Compound & Space group & Case & Method & Median free path ℓ of the phonons that carry heat [nm] & Median group velocity v$_{g}$ of the heat carriers [km/s] & Median relaxation time τ of the heat carriers [ps] \\
\hline
TiRhAs & F-43m, cubic & at 300 K & r2SCAN & 70 & 2.7 & 21 \\